DFT results

According to MS-B86bl, Ni4N (space group Pm-3m) (+2.4% biaxial strain in the (001) plane) (remark: doubtful: the cells may be in different spin or electronic states, so their differences needn't come from the stated change) has a DOS within ~0.2 eV of E_F of 1.365 states/eV per atom, a spin polarization near the Fermi level of -50.56 % and a max. atomic spin moment m_s of 0.805 μB.
According to mBEEF, HfRuSi (space group P-62m) has a DOS within ~0.2 eV of E_F of 0.401 states/eV per atom.
According to PBEsol, the (11-20) surface of SrCaAu2Zn2 (space group P-3m1) (9.0 Å film) has a DOS within ~0.2 eV of E_F of 0.581 states/eV per atom.
At the r2SCAN level, Ti3Nb2Ru3 (space group Cmmm) (+1.5% shear strain between [010] and [100]) shows a DOS within ~0.2 eV of E_F of 0.704 states/eV per atom, an E_strain of 0.661 meV/atom and a tangential stress of 1.011 GPa.
According to rev-vdW-DF2, HfCrN (space group P4/nmm) (+1% uniaxial strain along [001]) has a DOS within ~0.2 eV of E_F of 0.520 states/eV per atom.
According to LAK, La2CrIr3P4 (space group P-4m2) has a DOS within ~0.2 eV of E_F of 0.326 states/eV per atom, a spin polarization near the Fermi level of 4.44 % and a max. atomic spin moment m_s of 3.257 μB.
According to r2SCAN+SOC, LaCo2Ge2 (space group I4/mmm) has a DOS within ~0.2 eV of E_F of 0.693 states/eV per atom.
At the HSE06 level, ZrPtZn (space group P-62m) (on the lattice of ZrPtAl) shows a DOS within ~0.2 eV of E_F of 0.577 states/eV per atom.
According to r2SCAN, Nb3CrAl2C2 (space group P3m1) has a DOS within ~0.2 eV of E_F of 0.393 states/eV per atom.
According to HSE06, Ti2NbV2Fe (space group C2/m) (-4.5% biaxial strain in the (100) plane) has a DOS within ~0.2 eV of E_F of 0.483 states/eV per atom, an E_strain of 60.71 meV/atom and a ⟨σ_∥⟩ (tension positive) of -15.19 GPa.
According to LDA, AgGeBi (space group P3m1) (on the lattice of AuGeBi) has a DOS within ~0.2 eV of E_F of 0.454 states/eV per atom and an average band velocity magnitude at E_F of 9.636 10⁵ m/s.
According to rev-vdW-DF2, ZrSe3 (space group Cmcm) (at 4 GPa) has a DOS within ~0.2 eV of E_F of 0.266 states/eV per atom.
According to HSE06, YRhInGa4 (space group P4/mmm) (remark: doubtful: differences from other cells or methods may come from unequal k-meshes, smearings or other settings) has a DOS within ~0.2 eV of E_F of 0.257 states/eV per atom.
At the r2SCAN level, MgRhZn (space group P-62m) shows a DOS within ~0.2 eV of E_F of 0.338 states/eV per atom.
According to rVV10, Pt2NbS6 (space group C2/m) has a DOS within ~0.2 eV of E_F of 0.614 states/eV per atom.
At the r2SCAN level, a (100)-oriented surface of Ti2Nb3N5 (space group C2/m) (10.2 Å film) shows a DOS within ~0.2 eV of E_F of 0.400 states/eV per atom.